We ran r2SCAN on Ge5C3 in P3m1 and found that its cell volume V is 125.0 Å³ and its number of atoms in the cell is 8.